Simulation summary

crystal	symmetry	system	theory	remark	result	experiment
SrCu$_2$Au$_3$	P6/mmm, No. 191	-	r2SCAN	-	field gradient Vzz (Sr) 4.30 ×10²¹ V/m²; field gradient's asymmetry (Sr) 0.00; quadrupole coupling size (Sr) 31.7 MHz; highest NQR line (Sr) 5.28 MHz; field gradient Vzz (Cu) -3.64 ×10²¹ V/m²; field gradient's asymmetry (Cu) 0.00	-
BiTiO$_3$Cl	C2/m, No. 12	-	r²SCAN+rVV10	-	hole density of states mass 6.0 m_e; effective density of valence states at 300 K 3.7e+20 per cm³; distance to the next valence band 0.02 eV	-
SnGeSiO$_6$	P312, No. 149	-	LDA	doubtful: it includes the strain energy of another functional's geometry	energy of formation -2.4 eV per atom	-
Y$_2$CrSbO$_7$	Imma, No. 74	-	r²SCAN+U	-	effective density of valence states at 300 K 3.6e+19 per cm³; distance to the next valence band of its spin 0.49 eV; distance to the valence top of the other spin 1.44 eV	-
Sr$_2$Sc$_2$(B$_2$O$_5$)(BO$_3$)$_2$	P$\bar{1}$, No. 2	Sr antisite on the Sc site	r²SCAN with HSE06 band edges	further charges may be stable	transition level above valence band (0/-1) 1.56 eV; transition level below conduction band (0/-1) 4.90 eV	-
TiV$_2$Mn$_2$	I4/mmm, No. 139	(103) facet	r2SCAN	-	surface energy 2.4 J/m²	-
rock-salt SrO	Fm-3m	+2% biaxial strain in the (110) plane	TASK	-	hole mass (harmonic mean over directions) 1.282 m_e	-
PbS	Cmcm	-	HSE06	-	computed least direct gap 1.68 eV	PbS (rocksalt, Fm-3m): smallest direct gap = 0.41 eV (300 K, direct)
MgGeTeO$_6$	P$\bar{3}$1c, No. 163	vacancy on the O sublattice, in equilibrium with the host's decomposition products	r²SCAN with HSE06 band edges	further charges may be stable	formation energy with Fermi level at valence band top (charge +2) -1.80 eV; formation energy with Fermi level at valence band top (charge +1) 0.04 eV; formation energy with Fermi level at valence band top (charge 0) 2.29 eV	-
Ti$_4$Ge$_2$SnPb	P2/m, No. 10	-	r2SCAN	doubtful	lattice constant c 7.261 Å	-
CGa₂Mn₂Y	#123	uniaxially strained by -2% along [100]	r2SCAN	without LO-TO splitting	top optical phonon 584 cm⁻¹	-
PdSe$_2$ (palladium diselenide)	C2/c, No. 15	pair of Pd_Se and Se_Pd antisite defects, charge: 0	r2SCAN	-	energy to exchange two nearby atoms 1.94 eV	-